Calculated properties

- ScHf4N5 [I4/m, tetragonal]: r²SCAN daylight through a 10 nm film 71 %, width of hyperbolic range 0.00 eV, mean interband ε2 from 800 to 2500 nm 12
- CsV3F9 [P6/mmm, hexagonal]: r2SCAN+U daylight through a 10 nm film 99 %, width of hyperbolic range 0.44 eV, mean interband ε2 from 800 to 2500 nm 0.37
- K9O2Br3F [P-3m1]: r2SCAN+rVV10 daylight through a 10 nm film 99 %, width of hyperbolic range 0.00 eV, mean interband ε2 from 800 to 2500 nm 0.25
- Ba3Pb2PaO9 [P-3m1, trigonal]: r²SCAN daylight through a 10 nm film 84 %, width of hyperbolic range 0.51 eV, mean interband ε2 from 800 to 2500 nm 0.51
- LiYbNb2O6F [I-4m2, tetragonal]: r²SCAN daylight through a 10 nm film 95 %, width of hyperbolic range 0.53 eV, mean interband ε2 from 800 to 2500 nm 0.57
- Y2IrTe [R3m, rhombohedral]: r2SCAN+rVV10 daylight through a 10 nm film 38 %, width of hyperbolic range 0.00 eV, mean interband ε2 from 800 to 2500 nm 7.5
- Sr4Ag2O [I4/mmm, tetragonal]: r²SCAN daylight through a 10 nm film 65 %, width of hyperbolic range 0.00 eV, mean interband ε2 from 800 to 2500 nm 23
- Ca6Ag2Al [Fmmm]: r²SCAN daylight through a 10 nm film 59 %, width of hyperbolic range 0.00 eV, mean interband ε2 from 800 to 2500 nm 33
- La4AgSe2S [P2/m, monoclinic]: r2SCAN+rVV10 daylight through a 10 nm film 70 %, width of hyperbolic range 0.00 eV, mean interband ε2 from 800 to 2500 nm 26
- YHf4N6 [Cmcm]: r²SCAN daylight through a 10 nm film 86 %, width of hyperbolic range 0.29 eV, mean interband ε2 from 800 to 2500 nm 9.1
- Ca2LuSe3 [P-3m1]: r²SCAN daylight through a 10 nm film 92 %, width of hyperbolic range 0.43 eV, mean interband ε2 from 800 to 2500 nm 6.4
- ordered Ba0.5Ca0.5Au [Amm2, orthorhombic]: r²SCAN daylight through a 10 nm film 57 %, width of hyperbolic range 0.00 eV, mean interband ε2 from 800 to 2500 nm 26